## La4P2Se (space group R-3m)
r2SCAN+rVV10 results
cell volume V (hexagonal axes, Z = 3): 637.8 Å³
volume per atom: 30.37 Å³

## CrRu5Ir6 (space group Cmmm)
r2SCAN meta-GGA results
cell volume V: 331.4 Å³
number of formula units Z: 2

## Ba3SrNb2O9 (barium strontium niobium oxide) (space group P-3m1)
GGA-PBEsol results
cell volume V (Z = 1): 231.9 Å³

## ICl (space group P2_1/c)
HSE06+D3 results
cell volume V: 531.4 Å³
number of formula units Z: 8